First-principles data

[an optimally tuned hybrid (PBE-based)] alpha-TiNBr in Pmmn: tuned share of exact exchange at short range = 39.7 %, spread of the Wannier function that it's tuned on = 1.85 Å²
[an optimally tuned hybrid (PBE-based)] gallium antimonate (GaSbO4) in #13: tuned share of exact exchange at short range = 26.2 %, spread of the Wannier function that it's tuned on = 0.86 Å²
[an optimally tuned hybrid (PBE-based)] Li4ZnAs2 in #160: tuned share of exact exchange at short range = 32.8 %, spread of the Wannier function that it's tuned on = 3.07 Å²
[an optimally tuned hybrid (PBE-based)] barium tetraborate (BaB4O7) in #31: tuned share of exact exchange at short range = 34.8 %, spread of the Wannier function that it's tuned on = 0.82 Å²
[an optimally tuned hybrid (PBE-based)] InSeI in R3m: tuned share of exact exchange at short range = 43.5 %, spread of the Wannier function that it's tuned on = 2.37 Å²
[an optimally tuned hybrid (PBE-based)] CaZnSn in #216: tuned share of exact exchange at short range = 17.2 %, spread of the Wannier function that it's tuned on = 4.94 Å²
[an optimally tuned hybrid (PBE-based)] Ca2HfO4 in P21/c: tuned share of exact exchange at short range = 27.9 %, spread of the Wannier function that it's tuned on = 1.14 Å²
[an optimally tuned hybrid (PBE-based)] Rb2C2O4 in Pbam: tuned share of exact exchange at short range = 41.3 %, spread of the Wannier function that it's tuned on = 3.75 Å²
[an optimally tuned hybrid (PBE-based)] CuScS2 in P3m1: tuned share of exact exchange at short range = 29.0 %, spread of the Wannier function that it's tuned on = 2.20 Å²
[an optimally tuned hybrid (PBE-based)] Nb2O3BrCl3 in #33: tuned share of exact exchange at short range = 43.6 %, spread of the Wannier function that it's tuned on = 1.84 Å²
[an optimally tuned hybrid (PBE-based)] CuAu-type InGaP2: tuned share of exact exchange at short range = 22.2 %, spread of the Wannier function that it's tuned on = 3.29 Å²
[an optimally tuned hybrid (PBE-based)] Cs2NaTlF6 in #225: tuned share of exact exchange at short range = 36.8 %, spread of the Wannier function that it's tuned on = 5.20 Å²
[an optimally tuned hybrid (PBE-based)] WPo3O9 in #173: tuned share of exact exchange at short range = 19.1 %, spread of the Wannier function that it's tuned on = 0.96 Å²
[an optimally tuned hybrid (PBE-based)] RbSc(SO4)2 in #148: tuned share of exact exchange at short range = 40.3 %, spread of the Wannier function that it's tuned on = 3.15 Å²
[an optimally tuned hybrid (PBE-based)] BiBr2F in #71: tuned share of exact exchange at short range = 37.1 %, spread of the Wannier function that it's tuned on = 1.70 Å²
[an optimally tuned hybrid (PBE-based)] Rb2MgCdI6 in #225: tuned share of exact exchange at short range = 47.4 %, spread of the Wannier function that it's tuned on = 2.37 Å²